Calculated properties

compound & symmetry & method & result \\
\hline
helvine (Be$_{3}$Mn$_{4}$O$_{12}$SSi$_{3}$) & - & SCAN & unit cell volume 558.9 Å³; number of atoms in the cell 46 \\
Se$_{3}$Sr$_{2}$ & P$\bar{1}$ & DFT-HSE06 & conventional cell volume (5 atoms) 150.5 Å³ \\
K2SnBi & Pbcm & DFT-r2SCAN & conventional cell volume (Z = 4) 597.6 Å³ \\
B2 RhY & Pm$\bar{3}$m & DFT-PBEsol & volume of the unit cell (Z = 1) 38.67 Å³ \\
AlCd$_{2}$CuTe$_{4}$ & I$\bar{4}$ & r²SCAN+rVV10 & unit cell volume (16 atoms) 488.6 Å³; volume per atom 30.54 Å³ \\
BN & F-43m & AM05 & unit cell volume 46.79 Å³; number of formula units Z 4 \\
BCaMg$_{2}$N$_{3}$ & I4/mmm & vdW-DF2 & cell volume 357.4 Å³; number of atoms in the cell 28 \\
H$_{6}$Rb$_{3}$Re & Fm$\bar{3}$m & BLYP & unit cell volume (Z = 4) 759.3 Å³ \\
NiRuSi$_{4}$ & P4/mmm & PET-OMat-S (machine-learned potential) & conventional cell volume (6 atoms) 85.75 Å³ \\
BaRu4O8 & I4/m & DFT-r2SCAN & unit cell volume 300.8 Å³; number of formula units Z 2; volume per atom 11.57 Å³ \\
BiKNa$_{2}$O$_{4}$ & I$\bar{4}$2m & LAK & volume of the unit cell 268.7 Å³; number of atoms in the cell 16 \\
AlCoO$_{4}$ & Cmmm & DFT-HSE06 & volume of the unit cell (Z = 2) 105.9 Å³ \\
MoPdV$_{2}$ & P4/nmm & r²SCAN+D3(BJ) & unit cell volume (8 atoms) 112.1 Å³ \\
rhombohedral CuLaO$_{3}$ & - & BEEF-vdW & unit cell volume (hexagonal axes) 361.4 Å³; number of formula units Z 6 \\
F$_{3}$RhSn$_{3}$ & R$\bar{3}$c & r²SCAN+rVV10 & conventional cell volume (hexagonal axes) 785.8 Å³; number of atoms in the cell 42 \\
CdPo & F-43m & optB88-vdW & unit cell volume 322.7 Å³; number of atoms in the cell 8 \\